| crystal | symmetry | case | theory | result |
|---|---|---|---|---|
| Pr5Ni6In11 | Cmmm | (010) surface, ending in In over 2 Pr | DFT-r2SCAN | surface energy 1.2 J/m² |
| CaInRh | Pnma | - | r2SCAN+rVV10 | elongation of the equilibrium shape 1.03; flatness of the equilibrium shape 1.06; share of the equilibrium shape on its main form of face 24 %; mean surface energy of the equilibrium shape 1.16 J/m²; formation energy of a 5 nm particle -0.402 eV per atom; sphericity of the equilibrium shape 0.96 |
| Cl$_{6}$I$_{2}$Na$_{3}$Pa | C2/m | - | r2SCAN+rVV10 shifted to the HSE06 gap | theoretical onset above band gap 0.04 eV; onset of direct absorption at 10 per μm 2.94 eV; direct absorption at 589 nm 0.00 per μm; efficiency of an ideal solar cell 0.5 μm thick by direct absorption 15.9 % |
| RuSn$_{3}$Sr | I4mm | - | DFT-r2SCAN | states at the Fermi level 0.76 per eV per atom |